First-principles data

PBEsol gives HfFeIrGa (F-43m, #216) a volume of the unit cell (16 atoms) of 229.1 Å³. SevenNet-l3i5 (machine-learned potential) predicts that Na2N3I (P4/mbm, #127) has a volume of the unit cell (12 atoms) of 240.3 Å³ and a volume per atom of 20.03 Å³. PBEsol predicts that CsGaH4 (F-43m, #216) has a volume of the unit cell (Z = 4) of 457.9 Å³. rVV10 predicts that HfNbPtS6 (P3m1, #156) has a volume of the unit cell (9 atoms) of 187.1 Å³. r2SCAN predicts that Mg3Hg3S5Se (P3m1, #156) has a volume of the unit cell (12 atoms) of 298.8 Å³. RPBE+D3 predicts that hexagonal lithium antimonide (P63/mmc, #194) has a volume of the unit cell (8 atoms) of 152.7 Å³. r2SCAN gives PaZrTc2 (P21/m, #11) a volume of the unit cell of 152.2 Å³ and a number of formula units Z of 2. PBEsol gives CsKLi2Te2 (P4mm, #99) a volume of the unit cell of 193.0 Å³ and a number of formula units Z of 1.